Computed values

- Ga₂AlSb₃ in No. 119: r2SCAN unit cell volume (Z = 2) 347.8 Å³
- TaTiCo₆ in No. 187: MACE-MPA-0 (machine-learned potential) volume of the conventional unit cell 96.58 Å³, number of atoms in the cell 8, volume per atom 12.07 Å³
- CuGaSeTe in No. 24: HSE06 unit cell volume (Z = 4) 396.9 Å³
- LuRh3C in Pm-3m: r2SCAN+rVV10 conventional cell volume 69.20 Å³, number of atoms in the cell 5
- IrIn6Ge2O8 in Fm-3m: PBE cell volume (68 atoms) 1076 Å³
- CsPo in No. 225: PBEsol volume of the unit cell 450.4 Å³, number of formula units Z 4
- Mg₃HfTi₂Zr₃Pd₃ in No. 35: PBEsol (remark: doubtful: it relaxed to a cell whose proportions differ from the given one's by over 8%) unit cell volume 446.4 Å³, number of atoms in the cell 24
- CuAu-ordered Ga₂SbAs: CHGNet 0.3.0 (machine-learned potential) volume of the conventional unit cell 106.9 Å³, number of formula units Z 1
- Cs₂ZnS₂ in No. 72: PBE+D3(BJ) unit-cell volume 630.6 Å³, number of atoms in the cell 20
- Ba₄Zr₃Se₁₀ in No. 139: PBEsol volume of the conventional unit cell (Z = 2) 985.7 Å³
- BiSb₃P₄O₄ in No. 1: MACE-MPA-0+D3(BJ) (machine-learned potential) cell volume V 242.7 Å³, number of atoms in the cell 12
- AgInSnS₄ in No. 82: PBEsol cell volume V 340.8 Å³, number of atoms in the cell 14